Computed values

RhCoW₂ [No. 139] by r2SCAN => magnetic moment per formula unit 0.00 μB
AuCdCsO₂ [No. 67] by r²SCAN+rVV10 => magnetic moment per formula unit 0.00 μB
Ca2CdAs2 [Cmc21] by r2SCAN => magnetic moment per formula unit 0.00 μB
CoF₃ [No. 221] by PBE (remark: doubtful; another spin order may be lower) => magnetic moment per formula unit 3.33 μB
ThPdSe₂ [No. 156] by rev-vdW-DF2 => magnetic moment per formula unit 0.00 μB
MnAl2Te4 [Fd-3m] by r²SCAN+rVV10 => magnetic moment per formula unit 0.00 μB
MgCN₂ [No. 166] by r2SCAN => magnetic moment per formula unit 0.00 μB
Ba2FeAuN [P4/mmm] by r²SCAN+rVV10 (remark: another spin order may be lower) => magnetic moment per formula unit 2.48 μB
CoMgSc [No. 63] by r2SCAN => magnetic moment per formula unit 0.79 μB
Hf₄CsN₅ [No. 166] by r²SCAN+rVV10 => magnetic moment per formula unit 0.00 μB
Zn₃Li₂P₂H₂ [No. 137] by r2SCAN => magnetic moment per formula unit 0.00 μB
Cu₄AuEr [No. 216] by r2SCAN (remark: other calculations of this phase find no net moment) => magnetic moment per formula unit 2.86 μB